Calculated properties

At the r²SCAN+rVV10 level, amorphous Sb17Ge5Se46Te32 (remark: a learned potential made the glass) shows a vibrational entropy S<sub>vib</sub> at room temperature of 5.62 k_B per atom and a ZPVE of 21.0 meV atom⁻¹.
At the r²SCAN, quasi-harmonic to first order, at constant pressure, with the electrons' part, if any level, Dy<sub>8</sub>CP<sub>6</sub> [Fm-3m] shows a heat capacity at constant pressure at room temperature (r2SCAN) of 348 J/(mol K).
At the r2SCAN level, CaMn<sub>4</sub>Sb<sub>12</sub> (calcium manganese antimonide) [Im-3] shows an energy above the ground-state hull of 78 meV atom⁻¹, a cohesive energy (E<sub>coh</sub>) of 2.85 eV/atom, a N(E<sub>F</sub>) of 0.42 per eV per atom, a bare linear specific-heat coefficient γ<sub>b</sub> of 16.7 mJ/(mol K²), a calculated density of 6.47 g/cm³ and a SOC-corrected formation energy of -0.168 eV/atom.
According to r²SCAN+rVV10, CsGdZnTe<sub>3</sub> (cesium gadolinium zinc telluride) [Cmcm] has an isochoric molar heat capacity at 50 K of 85.8 J/(mol K), an isochoric molar heat capacity at 100 K of 126.0 J/(mol K), an isochoric molar heat capacity at 200 K of 142.8 J/(mol K), an isochoric molar heat capacity at 298 K of 146.4 J/(mol K), an isochoric molar heat capacity at 600 K of 148.8 J/(mol K) and an isochoric molar heat capacity at 1000 K of 149.4 J/(mol K).
At the r2SCAN level, the La-Y-Ag compound LaY<sub>3</sub>Ag<sub>4</sub> [P4/mmm] shows an energy above the ground-state hull of 4 meV atom⁻¹, a cohesive energy (E<sub>coh</sub>) of 3.78 eV/atom, a N(E<sub>F</sub>) of 0.64 per eV per atom, a bare linear specific-heat coefficient γ<sub>b</sub> of 12.08 mJ/(mol K²) and a calculated density of 7.03 g/cm³.
According to r²SCAN+rVV10, HgTl<sub>2</sub>S (mercury thallium sulfide) [R3m] has an energy above the ground-state hull of 46 meV atom⁻¹, a cohesive energy (E<sub>coh</sub>) of 2.40 eV/atom, a N(E<sub>F</sub>) of 0.10 per eV per atom, a bare linear specific-heat coefficient γ<sub>b</sub> of 0.92 mJ/(mol K²), a calculated density of 8.98 g/cm³ and a SOC-corrected formation energy of -0.203 eV/atom.
At the PBEsol+DMFT level, a (11-20)-oriented surface of Cr<sub>2</sub>RhN (chromium rhodium nitride) [R3m] (4.0 Å film) shows a Sommerfeld coefficient of 25.060 mJ/(mol K²).
According to r2SCAN, the Mo-Fe-Ru compound MoFe<sub>4</sub>Ru [F-43m] has an energy above the ground-state hull of 150 meV atom⁻¹, a cohesive energy (E<sub>coh</sub>) of 4.96 eV/atom, a N(E<sub>F</sub>) of 1.11 per eV per atom, a bare linear specific-heat coefficient γ<sub>b</sub> of 15.72 mJ/(mol K²) and a calculated density of 9.23 g/cm³.
At the r2SCAN level, alpha-SnF2 [C2/c] shows a vibrational entropy S<sub>vib</sub> at T = 50 K of 16.5 J/(mol K), a vibrational entropy S<sub>vib</sub> at T = 100 K of 40.5 J/(mol K), a vibrational entropy S<sub>vib</sub> at T = 200 K of 78.0 J/(mol K), a vibrational entropy S<sub>vib</sub> at T = 298 K of 104.4 J/(mol K), a vibrational entropy S<sub>vib</sub> at T = 600 K of 154.2 J/(mol K) and a vibrational entropy S<sub>vib</sub> at T = 1000 K of 191.7 J/(mol K). Experiment gives it a standard entropy of 96.2 J/(mol K) (298.15 K).
At the r2SCAN level, layered hexagonal MgMoN<sub>2</sub> (at 6 GPa) shows a wavenumber of the lowest-lying optical phonon at the Brillouin zone centre (negative if imaginary) of 130.5 cm-1, an orientation-averaged linear thermal expansion coefficient α<sub>L</sub>(300 K) of 4.771 ×10⁻⁶ K⁻¹, a linear thermal expansion coefficient perpendicular to the c axis at room temperature of 4.576 ×10⁻⁶ K⁻¹, a linear expansion coefficient α<sub>∥c</sub> at room temperature of 5.159 ×10⁻⁶ K⁻¹, a Grüneisen constant γ at room temperature of 1.443 and a molar heat capacity at constant pressure and 300 K of 66.20 J/(mol K).
At the PBEsol level, zinc-blende MgTe shows an orientation-averaged linear thermal expansion coefficient α<sub>L</sub>(300 K) of 3.587 ×10⁻⁶ K⁻¹, a Grüneisen constant γ at room temperature of 0.337, a molar heat capacity at constant pressure and 300 K of 47.00 J/(mol K) and a S_298.15 of 77.76 J/(mol K). As measured, MgTe (hexagonal, P63mc) has a standard entropy of 74.5 J/(mol K) (298 K).
At the r2SCAN level, LiBa<sub>2</sub>AlSi<sub>2</sub> (lithium barium aluminum silicide) [Ibam] shows an energy above the ground-state hull of 0.0 meV atom⁻¹, a cohesive energy (E<sub>coh</sub>) of 3.57 eV/atom, a N(E<sub>F</sub>) of 0.08 per eV per atom, a bare linear specific-heat coefficient γ<sub>b</sub> of 1.08 mJ/(mol K²) and a calculated density of 3.79 g/cm³.
At the PBEsol+DMFT level, HfNi4Ga3 [P4/mmm] shows a Sommerfeld coefficient of 10.272 mJ/(mol K²).
At the PBEsol+DMFT level, ScTiPbN (scandium titanium lead nitride) [P-3m1] shows a Sommerfeld coefficient of 5.768 mJ/(mol K²).
According to PBEsol+DMFT, Be2Nb [P6/mmm] has a Sommerfeld coefficient of 2.958 mJ/(mol K²).
According to PBEsol, quasi-harmonic to first order, at constant pressure, with the electrons' part, if any, Lu<sub>3</sub>Au<sub>3</sub>Sb<sub>4</sub> (lutetium gold antimonide) [I-43d] has a constant-pressure heat capacity at room temperature calculated with PBEsol of 250 J/(mol K).
According to r²SCAN+rVV10, harmonic, Na<sub>3</sub>Ba<sub>2</sub>Th<sub>3</sub>F<sub>18</sub> (sodium barium thorium fluoride) [Im-3m] has a band-edge frequency ratio f<sub>upper</sub>/f<sub>lower</sub> of the first phononic bandgap calculated with r2SCAN (1 if no gap exists) of 1, a r2SCAN ZPE of 40.4 meV atom⁻¹ and a harmonic vibrational entropy at 298 K from r2SCAN of 762 J/(mol K).
At the r2SCAN level, CuAsTe [Pnma] shows an energy above the ground-state hull of 0.0 meV atom⁻¹, a cohesive energy (E<sub>coh</sub>) of 3.08 eV/atom, a N(E<sub>F</sub>) of 0.18 per eV per atom, a bare linear specific-heat coefficient γ<sub>b</sub> of 1.26 mJ/(mol K²), a calculated density of 5.96 g/cm³ and a SOC-corrected formation energy of -0.062 eV/atom.
At the r²SCAN+rVV10 level, Mg<sub>2</sub>CdSe<sub>3</sub> (magnesium cadmium selenide) [Cc] shows a vibrational entropy S<sub>vib</sub> at T = 50 K of 33.0 J/(mol K), a vibrational entropy S<sub>vib</sub> at T = 100 K of 82.2 J/(mol K), a vibrational entropy S<sub>vib</sub> at T = 200 K of 160.8 J/(mol K), a vibrational entropy S<sub>vib</sub> at T = 298 K of 214.2 J/(mol K), a vibrational entropy S<sub>vib</sub> at T = 600 K of 315.0 J/(mol K) and a vibrational entropy S<sub>vib</sub> at T = 1000 K of 390.6 J/(mol K).
At the r2SCAN level, CoAlCr<sub>4</sub>S<sub>8</sub> (cobalt aluminum chromium sulfide) [F-43m] shows a vibrational entropy S<sub>vib</sub> at T = 50 K of 15 J/(mol K), a vibrational entropy S<sub>vib</sub> at T = 100 K of 73 J/(mol K), a vibrational entropy S<sub>vib</sub> at T = 200 K of 211 J/(mol K), a vibrational entropy S<sub>vib</sub> at T = 298 K of 325 J/(mol K), a vibrational entropy S<sub>vib</sub> at T = 600 K of 552 J/(mol K) and a vibrational entropy S<sub>vib</sub> at T = 1000 K of 725 J/(mol K).
According to r²SCAN+rVV10, La6AgSe5 [C2/m] has an energy above the ground-state hull of 23 meV atom⁻¹, a cohesive energy (E<sub>coh</sub>) of 5.42 eV/atom, a N(E<sub>F</sub>) of 0.58 per eV per atom, a bare linear specific-heat coefficient γ<sub>b</sub> of 16.4 mJ/(mol K²) and a calculated density of 6.48 g/cm³.
According to r2SCAN, Zr<sub>2</sub>Co<sub>12</sub>Si<sub>7</sub> (zirconium cobalt silicide) [P-6] has an energy above the ground-state hull of 9 meV atom⁻¹, a cohesive energy (E<sub>coh</sub>) of 5.29 eV/atom, a N(E<sub>F</sub>) of 0.58 per eV per atom, a bare linear specific-heat coefficient γ<sub>b</sub> of 28.6 mJ/(mol K²) and a calculated density of 7.20 g/cm³.
According to r2SCAN, the Hf-Pd-Cu compound Hf<sub>2</sub>Pd<sub>9</sub>Cu [P4/mmm] has an energy above the ground-state hull of 16 meV atom⁻¹, a cohesive energy (E<sub>coh</sub>) of 5.08 eV/atom, a N(E<sub>F</sub>) of 0.50 per eV per atom, a bare linear specific-heat coefficient γ<sub>b</sub> of 14.0 mJ/(mol K²), a calculated density of 12.46 g/cm³ and a SOC-corrected formation energy of -0.620 eV/atom.
According to r²SCAN, harmonic, at constant volume, Ra2Si [Pnma] has a harmonic heat capacity C<sub>V</sub> at 298 K (r2SCAN) of 73.2 J/(mol K).
According to r2SCAN, SrAlF<sub>6</sub> (strontium aluminum fluoride) [R-3m] has an energy above the ground-state hull of 94 meV atom⁻¹, a cohesive energy (E<sub>coh</sub>) of 4.79 eV/atom, a N(E<sub>F</sub>) of 0.49 per eV per atom, a bare linear specific-heat coefficient γ<sub>b</sub> of 9.20 mJ/(mol K²) and a calculated density of 3.94 g/cm³.
At the r²SCAN, harmonic, at constant volume level, Hf2Au [I4/mmm] shows a harmonic heat capacity C<sub>V</sub> at 298 K (r2SCAN) of 73.2 J/(mol K).
At the r2SCAN level, the Y-Ir-Au compound Y<sub>4</sub>Ir<sub>3</sub>Au [P4/mmm] shows an energy above the ground-state hull of 0.0 meV atom⁻¹, a cohesive energy (E<sub>coh</sub>) of 6.05 eV/atom, a N(E<sub>F</sub>) of 0.35 per eV per atom, a bare linear specific-heat coefficient γ<sub>b</sub> of 6.48 mJ/(mol K²), a calculated density of 11.31 g/cm³ and a SOC-corrected formation energy of -0.875 eV/atom.
According to r2SCAN, TlNiO3 [Pnma] has an energy above the ground-state hull of 33 meV atom⁻¹, a cohesive energy (E<sub>coh</sub>) of 3.95 eV/atom, a N(E<sub>F</sub>) of 0.12 per eV per atom, a bare linear specific-heat coefficient γ<sub>b</sub> of 1.45 mJ/(mol K²), a calculated density of 9.74 g/cm³ and a SOC-corrected formation energy of -0.874 eV/atom.
According to r2SCAN, the Y-Ni-In compound Y<sub>2</sub>Ni<sub>9</sub>In [Cmmm] has an energy above the ground-state hull of 43 meV atom⁻¹, a cohesive energy (E<sub>coh</sub>) of 4.66 eV/atom, a N(E<sub>F</sub>) of 0.72 per eV per atom, a bare linear specific-heat coefficient γ<sub>b</sub> of 20.4 mJ/(mol K²) and a calculated density of 8.03 g/cm³.
According to r2SCAN, NiAu6Zn5 [Immm] has an energy above the ground-state hull of 32 meV atom⁻¹, a cohesive energy (E<sub>coh</sub>) of 2.89 eV/atom, a N(E<sub>F</sub>) of 0.34 per eV per atom, a bare linear specific-heat coefficient γ<sub>b</sub> of 9.6 mJ/(mol K²), a calculated density of 14.19 g/cm³ and a SOC-corrected formation energy of -0.186 eV/atom.
According to r²SCAN, harmonic, at constant volume, the Sc-Pt-Cu compound ScPtCu<sub>2</sub> [I4/mmm] has a harmonic heat capacity C<sub>V</sub> at 298 K (r2SCAN) of 94.4 J/(mol K).
According to r2SCAN, MgNi2H3 [Cmce] has an energy above the ground-state hull of 0.0 meV atom⁻¹, a cohesive energy (E<sub>coh</sub>) of 3.20 eV/atom, a N(E<sub>F</sub>) of 0.19 per eV per atom, a bare linear specific-heat coefficient γ<sub>b</sub> of 2.64 mJ/(mol K²) and a calculated density of 5.30 g/cm³.